Computed values

We ran r²SCAN on Pt2HfIn [P63/mmc] and found that its elastic constant C11 is 283 GPa, its elastic constant C12 is 152 GPa, its elastic constant C13 is 127 GPa, its elastic constant C33 is 281 GPa and its elastic constant C44 is 28.9 GPa.
We ran r²SCAN on Ni2Si [P-62m] and found that its elastic constant C11 is 355 GPa, its elastic constant C12 is 183 GPa, its elastic constant C13 is 187 GPa, its elastic constant C33 is 212 GPa and its elastic constant C44 is 118 GPa.
We ran r2SCAN+rVV10 on Ba3Ta2S7 [I4/mmm] and found that its elastic constant C11 is 167 GPa, its elastic constant C12 is 45.1 GPa, its elastic constant C13 is 40.3 GPa, its elastic constant C33 is 142 GPa, its elastic constant C44 is 28.5 GPa and its elastic constant C66 is 38.9 GPa.
We ran r²SCAN on LaRh2Si2 [I4/mmm] and found that its elastic constant C11 is 245 GPa, its elastic constant C12 is 116 GPa, its elastic constant C13 is 87.6 GPa, its elastic constant C33 is 151 GPa, its elastic constant C44 is 100 GPa and its elastic constant C66 is 123 GPa.